Computed values

DFT-r2SCAN gives NaAu2 (space group Fd-3m) a magnetic moment of 0.00 μB per formula unit.
WC gives LaFeO3 (space group Pm-3m, cubic) (remark: another spin order may be lower) a net moment of 2.95 μB/formula unit.